Simulation summary

r2SCAN meta-GGA predicts that VCoRhGa (F-43m) has a Curie point of 211 K, a mean-field estimate of the ordering temperature of 248 K and a width of the magnon spectrum of 518 meV.

r2SCAN+U+rVV10 gives Mn₅SrCl₁₂ (C2/m) a Curie point of 14 K, a mean-field estimate of the ordering temperature of 24 K, a TCW of 19 K and a width of the magnon spectrum of 4.0 meV.

r2SCAN meta-GGA gives Cr₅InSe₈ (Cm) a Curie point of 159 K, a mean-field estimate of the ordering temperature of 273 K, a TCW of 248 K, a width of the magnon spectrum of 82 meV, a spin-wave stiffness of 84 meV Å² and an exchange stiffness parameter of 1.6 pJ/m.

r2SCAN+U predicts that K₂MnP₂O₈ (P3̄) has a Curie point of 1.6 K, a mean-field estimate of the ordering temperature of 2.8 K, a TCW of 2.8 K, a width of the magnon spectrum of 0.72 meV, a spin-wave stiffness of 1.2 meV Å² and an exchange stiffness parameter of 0.01 pJ/m.

r2SCAN+U predicts that Nb₂Ti₃Cr₃O₁₆ (P1) has a Curie point of 16 K, a mean-field estimate of the ordering temperature of 196 K, a TCW of 108 K and a width of the magnon spectrum of 88 meV.

r2SCAN meta-GGA gives Pd₂CsF₆ (Fd3̄m) a Curie point of 137 K, a mean-field estimate of the ordering temperature of 237 K, a TCW of 237 K and a width of the magnon spectrum of 124 meV.

r2SCAN+U gives Ti₂LaSrO₆ (Pc) a Curie point of 17 K, a mean-field estimate of the ordering temperature of 27 K, a TCW of 27 K, a width of the magnon spectrum of 34 meV, a spin-wave stiffness of 29 meV Å² and an exchange stiffness parameter of 0.10 pJ/m.

r2SCAN meta-GGA gives InFe₂Ba₃O₉ (P3̄m1) a Curie point of 394 K, a mean-field estimate of the ordering temperature of 532 K, a TCW of 532 K and a width of the magnon spectrum of 137 meV.

r2SCAN+U+rVV10 predicts that K2MnBr5 (I4mm) has a Curie point of 139 K, a mean-field estimate of the ordering temperature of 179 K, a TCW of 179 K, a width of the magnon spectrum of 45 meV, a spin-wave stiffness of 190 meV Å² and an exchange stiffness parameter of 1.2 pJ/m.